Calculated properties

optPBE-vdW run on CY₅ in R3̄m finished: unit cell volume (hexagonal axes, Z = 3) = 501.4 Å³
LDA run on Al₃CuIr₂Zr₃ in P6̄2m finished: unit-cell volume (9 atoms) = 147.7 Å³
PET-MAD-S 1.6 (machine-learned potential) run on C₂CdN₂S₂ in C2/c finished: cell volume = 534.8 Å³, number of atoms in the cell = 28, volume per atom = 19.10 Å³
PET-MAD-S 1.6 (machine-learned potential) run on Ta3Ti in Cmmm finished: volume of the unit cell (8 atoms) = 143.2 Å³, volume per atom = 17.91 Å³